Calculated properties

According to DFT (LDA), NbVAu8 (Cmmm) has a net moment of 0.00 μB/formula unit. According to DFT-r2SCAN, ZrCuSi (P4/nmm) has a total spin moment per formula unit of 0.00 μB. At the r2SCAN+D4 level, Ag2CO3 (P1) shows a total magnetization of 0.00 μB per formula unit. At the DFT-r2SCAN level, LiCeTiO4 (P4/nmm) (remark: the magnetic order is undecided) shows a total magnetic moment per formula unit of 0.93 μB. According to r2SCAN+rVV10, C12H24B2F8GdNa5O21 (R32) has a net moment of 7.00 μB/formula unit. According to DFT-HSE06, Ca2Cu2Cr2TeS5 (Pm) (remark: another spin order may be lower) has a magnetic moment per formula unit of 6.0 μB. At the DFT-r2SCAN level, K6MnTe4 (P63mc) shows a total magnetization of 0.00 μB per formula unit. At the r2SCAN+U level, Sc6PuO12 (R-3) shows a net moment per formula unit of 2.00 μB. At the DFT-r2SCAN level, La2Co3Ni (R-3m) shows a total spin moment per formula unit of 0.00 μB. According to DFT-r2SCAN, AgGa3 (R-3m) has a magnetic moment of 0.00 μB/formula unit. According to r2SCAN0, YbPO4 (I41/amd) (remark: in its own antiferromagnetic order) has a total magnetic moment per formula unit of 0.00 μB. According to DFT-PBEsol, NbMn (Cmmm) (remark: another spin order may be lower) has a magnetic moment of 0.50 μB/formula unit. According to r2SCAN+rVV10, RbTlGeS3 (C2/m) has a magnetic moment per formula unit of 0.00 μB. According to DFT-r2SCAN, Y3Si6N11 (P4bm) has a net magnetic moment of 0.00 μB/formula unit. According to LDA+U, TlLiNiF4 (I4mm) (remark: another spin order may be lower) has a magnetic moment of 2.00 μB per formula unit. At the HSE12s level, Co3PtPd2 (C2/m) (remark: another spin order may be lower) shows a total magnetic moment of 7.68 μB per formula unit.